## tetragonal Ru2WAl [P4/mmm]
DFT (r2SCAN) results
calculated band gap with spin-orbit coupling: 0.00 eV

## tetragonal Sc2Zn3 [I4/mmm]
DFT (r2SCAN) results
largest atomic moment: 0.16 μB
magnetisation: 0.00 T
size of the spin polarisation at Fermi level: 0.00 %
lead of parallel spins over the best other order: -5 meV per magnetic atom

## orthorhombic Bi2NiO5 [Pna21]
r²SCAN+U+rVV10 results
largest atomic moment: 1.65 μB
magnetisation: 0.00 T
lead of parallel spins over the best other order: -41 meV per magnetic atom

## trigonal ZrSn4S7Se3 [P3m1], I-on-Se substitution (ISe) (site 1 of 3), on 1 of 9 sublattice sites
rVV10 results
remark: doubtful: the moment doesn't fit the electron count, so bands are partly filled on this k-mesh
net spin moment of the cell: 0.508 μB
largest spin moment on one atom: 0.045 μB

## monoclinic Mg2CdSe3 [Cc], electron transport
r²SCAN + spin-orbit coupling results
Seebeck coefficient at 300 K (doping 1e+18 per cm³): -287 μV/K
Seebeck coefficient at 300 K (doping 1e+19 per cm³): -116 μV/K
Seebeck coefficient at 300 K (doping 1e+20 per cm³): -30 μV/K

## trigonal LaLuAl2O6 [P-3m1]
MACE-MPA-0 (machine-learned potential) results
volume: 12.5 Å³ per atom

## CaI2 [P-3m1]
HSE06+D3 results
calculated least direct gap: 5.24 eV

## tetragonal Sr2ZnMoO6 [I4/m], Li-on-Sr substitution (LiSr)
hybrid DFT (HSE06) results
transition level above valence band (+1/-1): 1.09 eV
transition level below conduction band (+1/-1): 2.55 eV

## trigonal Mn5Al [P-3m1], double counting: fixed, bands: pbesol, kelvin: 600
PBEsol+DMFT at 600 K with a fixed double counting results
magnetic ions' share of the states at the poorer edge of the gap by DMFT, taken as 0 if there is no gap or a wide band sets it: 0.00 %
mean lasting moment of the Mn atoms by DMFT: 3.18 μB

## SrMgAl4C4 [P2/m]
hybrid DFT (HSE06) results
calculated least direct gap: 1.90 eV

## AcBi3S6 [P21/m], Pb on Bi's site, site 2e at 0.06 0.25 0.16, in the growth that favours it most
r²SCAN+rVV10 with HSE06 band edges results
formation energy with Fermi level at valence band top (charge -1): 1.33 eV

## orthorhombic MoCrP2 [Imm2]
DFT (r2SCAN) results
plasma frequency: 2.55 eV
rms Fermi velocity: 2.90 ×10⁵ m/s
resistivity times mean free path: 25.0 ×10⁻¹⁶ Ω m²
lowest plasma frequency: 0.79 eV
highest plasma frequency: 3.68 eV
resistivity times mean free path along best axis: 14.4 ×10⁻¹⁶ Ω m²

## monoclinic ordered Zn0.5Cd0.5S0.25Se0.25Te0.5 [C2], superlattice with 1/1 periodicity
M11 results
calculated band gap: 6.23 eV

## ZrNbV2N4 [Pmm2]
PET-OMat-S (machine-learned potential) results
lowest optical phonon at the zone centre (negative if imaginary): 180.6 cm⁻¹

## cubic Zr4C3N [Pm-3m]
DFT (r2SCAN) results
superconducting gap: 0.062 meV
London penetration depth: 49 nm
coherence length: 1900 nm
Sommerfeld coefficient with phonon enhancement: 4.8 mJ/(K² mol of formula units)
states of both spins at Fermi level: 0.18 per eV per atom
plasma energy: 4.7 eV

## orthorhombic KPdZrF7 [Pnna]
DFT (r2SCAN) results
nearest neighbours (Zr–F): 2.00 Å
nearest neighbours (Pd–F): 2.17 Å
nearest neighbours (K–F): 2.68 Å